Simulation summary

compound; symmetry; functional; result
CaY2Ge4O12; P4/nbm; HSE06 hybrid DFT; total magnetic moment per formula unit 0.00 μ_B
AgFeGe2O6; C2/c; r2SCAN+U; total spin moment per formula unit 0.00 μB
manganese monosulfide; P63/mmc; r2SCAN meta-GGA; total spin moment 0.00 μB per formula unit
Sr2MnZnO2Se2; Cm; r2SCAN+rVV10; total spin moment 0.00 μB/formula unit